Computed values

According to DFT (PBEsol), Ti6SnBi in Pm-3 has a unit-cell volume of 141.1 Å³, a number of atoms in the cell of 8 and a volume per atom of 17.64 Å³.
According to r2SCAN meta-GGA, vacancy-ordered double perovskite Rb2SnCl6 in Fm-3m has a unit-cell volume (Z = 4) of 1047 Å³ and a volume per atom of 29.09 Å³.